First-principles data

At the r2SCAN level, Ga6Au8Ag in #148 shows a bare intraband plasma frequency ħω_p of 6.71 eV, a lowest bare plasma energy over all polarisations of 6.59 eV, a lowest plasmon excitation energy of 11.77 eV, a localized surface plasmon resonance quality factor −ε1/ε2 at 633 nm of 1.5, an αs (opaque sample) of 21 % and a visible light transmittance of a 10 nm film of 25 %.
At the r2SCAN level, the (10-2) surface of La2Cu7Ga3 in P2/m shows a surface formation energy of 1.26 J/m2.